DFT results

AuBaGe₂Zn in I4̄m2, #119; DFT-r2SCAN; average interband ε₂ between 800 and 2500 nm: 17
Bi₅O₂S₅ in C2/m, #12; DFT-r2SCAN; average interband ε₂ between 800 and 2500 nm: 7.2
Al₂Ca₃Sn₂ in Immm, #71; DFT-r2SCAN; average interband ε₂ between 800 and 2500 nm: 8.9
GeIn₂Pt₂RhY₃ in Amm2, #38; DFT-r2SCAN; average interband ε₂ between 800 and 2500 nm: 25